formula & space group & theory & result \\
\hline
tetragonal ordered Mg0.4Cd0.6Se & I-4m2 & HSE06 hybrid DFT & calculated smallest direct band-gap energy E_g,dir 2.25 eV; calculated E_g^SOC 2.12 eV; calculated smallest direct gap including spin–orbit coupling (SOC) 2.12 eV \\
Cs2NaAlH6 & R-3m & HSE06 hybrid DFT & calculated smallest direct band-gap energy E_g,dir 3.73 eV; calculated E_g^SOC 3.56 eV \\
La6CrGe2Se14 & P1 & HSE06 hybrid DFT & calculated smallest direct band-gap energy E_g,dir 1.62 eV \\
CuNiP2O7 & C2 & HSE06 hybrid DFT & calculated smallest direct band-gap energy E_g,dir 3.51 eV \\